We ran HSE06 on Pt3Ga (space group Pm-3m) (lattice parameters set to Pt3Sn values) and found that its lowest zone-center optical phonon frequency (negative if imaginary) is 69.85 cm⁻¹.
We ran r2SCAN with HSE06 band edges on an O interstitial in Cs3IO5 (space group Cmcm) and found that its double acceptor level (-1/-2) above E_v is 2.63 eV and its double acceptor level (-1/-2) below E_c is 1.34 eV.